Calculated properties

We ran PBE on Li2MnCoAs2 (space group P-4m2) (remark: doubtful) and found that its unit-cell volume is 91.14 Å³ and its number of atoms in the cell is 6. When the cesium bismuth zirconium oxide CsBiZr2O6 (space group P4/mmm) is calculated with MACE-MPA-0+D3(BJ) (machine-learned potential), the unit-cell volume is 148.1 Å³, the number of atoms in the cell is 10 and the volume per atom is 14.81 Å³. We ran r²SCAN on the lanthanum niobium oxide La3NbO7 (space group Cmcm) and found that its unit-cell volume is 657.3 Å³ and its number of atoms in the cell is 44. When the cadmium mercury zinc sulfide CdHg2ZnS4 (space group Amm2) is calculated with SevenNet-l3i5 (machine-learned potential), the unit-cell volume is 400.5 Å³ and the number of formula units Z is 2.